Calculated properties

crystal, space group, method, distance to the next valence band [eV]
Ca3SiO4Cl2, P21/c, r2SCAN, 0.00
Rb3Li3Sb2, "R-3m, no. 166", r²SCAN+rVV10, 0.00
C16H20ClNO2, "P-1, no. 2", r²SCAN+rVV10, 0.00
Fr3LaSb2O6, P-3m1, r2SCAN, 0.20
Rb2CrO4 (rubidium chromate), "Pnma, no. 62", r2SCAN, 0.00
PbBAsS4, P21, r²SCAN+rVV10, 0.00
FrLiCdS2, I-4m2, r²SCAN+rVV10, 0.02
C5H5NCl2, P21/m, r²SCAN+rVV10, 0.00
Rb4Ca3Cl10, "I4/mmm, no. 139", r²SCAN+rVV10, 0.00
SrO2 (strontium peroxide), "P4_2/mnm, no. 136", r2SCAN, 0.00
BaMg2As2, "Pnma, no. 62", r²SCAN+rVV10, 0.01
Cs2PtSb2, "Cmcm, no. 63", r²SCAN+rVV10, 0.00
La4PrN5, "Immm, no. 71", r2SCAN, 0.03
Sr5PbO6, "C2/m, no. 12", r2SCAN, 0.96
BiB3S6, "P1, no. 1", r2SCAN, 0.36
NaLuZn2F8, "I422, no. 97", r2SCAN, 0.23